Calculated properties

H5NBr2 [Imm2] was studied in rVV10 (remark: without LO-TO splitting), where its top zone-centre optical mode equals 3145 cm⁻¹. HfFeSr2O6 [Fm-3m] was studied in r²SCAN+U, where its total DOS at the Fermi energy calculated with SOC equals 0.13 per eV per atom. Within GLLB-SC, trirutile-type lithium hexafluorotitanate (at p = 6 GPa) is found to have a computed electronic band gap of 7.73 eV. Ti2HgI6 [C2/m] was studied in r²SCAN+U+rVV10, where its effective DOS N_v (T = 300 K) equals 7.4e+18 cm⁻³, its spacing between the uppermost valence band and the next one of like spin equals 0.53 eV and its magnitude of the VBM offset between spin channels equals 0.02 eV. Bi2PtLa6 [P-62m] was studied in r²SCAN+rVV10, where its EFG V_zz (Bi) equals 2.44 ×10²¹ V/m², its absolute value of eQV_zz/h at the bismuth nucleus equals 24.9 MHz and its maximum bismuth nuclear quadrupole resonance (NQR) frequency equals 4.13 MHz. AgTi6Sb2 [P-62m] was studied in r2SCAN meta-GGA, where its average Bader volume per Ti atom equals 13.3 Å^3, its average Bader volume per Ag atom equals 26.0 Å^3 and its average Bader volume per Sb atom equals 29.9 Å^3. WSi2 on CdSe(000-1) was studied in r²SCAN with HSE06 band edges (remark: this method failed a lab check: a barrier's change between two contacts on one III–V crystal; this method failed a lab check: a barrier's change between two nitrides or other such compounds on Si or Ge), where its n-type barrier height equals -0.116 eV and its p-type barrier height equals 1.53 eV. Within r²SCAN+rVV10, P42/mnm IrO2(110) on Pnnm NiSb2(101) is found to have a separation work of 1.78 J/m2, a minimum atom–atom distance between film and substrate of 1.95 angstrom and a ΔΦ (IrO2 relative to NiSb2) of 1.33 eV. Within r²SCAN shifted to the HSE06 gap, Na3Tm2BiS6 [C2/m] is found to have a long-wavelength refractive index of 2.40, an electronic part of the relative permittivity (ε_el) of 5.75, a real refractive index (589 nm) of 2.54, a Δn(λ → ∞) of 0.152, a 589 nm birefringence of 0.187 and an Abbe number of 13. AgPtCa6 [Amm2] was studied in r2SCAN meta-GGA, where its formation energy per atom equals -0.40 eV atom⁻¹. NaRbBr2 [R-3m] was studied in r²SCAN+rVV10 shifted to the HSE06 gap, where its ordinary refractive index at 589 nm equals 1.67 and its refractive index n in the crystallographic c direction at λ = 589 nm equals 1.68. Within r2SCAN meta-GGA, the random-alloy phase of MgxZn1−xSiAs2 (x = 0.633) [I-42d] is found to have a ΔE_mix of 8.8 meV/atom, an Ω (regular solution model) of 0.152 eV per shared site, a mass density of 3.98 g/cm^3 and a (V − V_Vegard)/V_Vegard of 0.1 %. Within DFT-LDA, Sc2GeSe [R-3m] is found to have a lowest zone-centre optic mode frequency (negative when imaginary) of 163.0 cm⁻¹. GaSiTe4 [I-4] was studied in r²SCAN+rVV10, where its EFG V_zz (Ga) equals 1.42 ×10²¹ V/m², its EFG asymmetry (Ga) equals 0.00, its absolute value of eQV_zz/h at the gallium nucleus equals 5.88 MHz, its maximum gallium nuclear quadrupole resonance (NQR) frequency equals 2.94 MHz, its EFG V_zz (Si) equals 0.40 ×10²¹ V/m² and its EFG asymmetry (Si) equals 0.00. Within HSE06 hybrid DFT, CdCu2GeSe2S2 [C2] is found to have a computed electronic band gap of 1.27 eV. Within r2SCAN meta-GGA, Ga5N2P2Sb [R3m] is found to have a formation energy per atom of -0.14 eV atom⁻¹. CrF2 [P21/c] was studied in OFR2, where its formation energy per atom equals -2.25 eV atom⁻¹. Experiment gives it a formation enthalpy of -757 kJ/mol, or -2.62 eV/atom (298 K). Within r²SCAN+U, VSnCaF6 [P-31c] is found to have an EFG V_zz (V) of 0.47 ×10²¹ V/m², an EFG asymmetry (V) of 0.00, an absolute value of eQV_zz/h at the vanadium nucleus of 0.590 MHz, a maximum vanadium nuclear quadrupole resonance (NQR) frequency of 0.126 MHz, an EFG V_zz (F) of 4.74 ×10²¹ V/m² and an EFG asymmetry (F) of 0.79. Within r²SCAN+D3(BJ)-ATM, SnAg5 [R32] ((10-10) in-plane biaxial strain of +3.6%, no out-of-plane cell relaxation) is found to have a near-Fermi-level density of states (DOS, window half-width ≈ 0.2 eV) of 0.272 states/eV per atom, a ΔE vs. the undeformed cell of 28.14 meV/atom and an average in-plane stress (tensile positive) of 6.274 GPa. Within r²SCAN+U shifted to the HSE06 gap, MnNi3Mg3O8 [R-3m] is found to have a direct absorption onset at α = 1 μm⁻¹ of 3.71 eV, a computed blueshift of the absorption onset from the bandgap of 0.26 eV, a direct absorption onset at α = 10 μm⁻¹ of 4.38 eV, an absorption coefficient at 589 nm from direct transitions of 0.00 per μm and an ideal solar cell efficiency η (thickness L = 0.5 μm, direct absorption) of 0.5 %. Within DFT (PBEsol), CuRhMo2 [Pmmm] is found to have a transverse elastic wave velocity in the polycrystal of 3.160 km/s and a Θ_D (elastic) of 438.8 K. Co3OF5 [P-1] was studied in r²SCAN+U, where its magnetisation μ_0M equals 0.12 T. Within r2SCAN meta-GGA, Rh3Zn2MgO8 [R-3m] is found to have a mean atoms-in-molecules (AIM) charge on Mg of 1.75 e, a mean atoms-in-molecules (AIM) charge on Zn of 1.34 e, a mean atoms-in-molecules (AIM) charge on Rh of 1.44 e and a mean atoms-in-molecules (AIM) charge on O of -1.09 e. Within r²SCAN+rVV10, TaLaS4 [I41/amd] is found to have a per-atom electron population of the occupied La(5d) states of 1.7, a per-atom electron population of the occupied La(4f) states of 0.2, a centroid of the occupied La 4f PDOS (E_VBM = 0) of -1.51 eV, a per-atom electron population of the occupied Ta(5d) states of 3.6, a per-atom electron population of the occupied S(3p) states of 4.6 and a centroid of the occupied S 3p PDOS (E_VBM = 0) of -1.95 eV.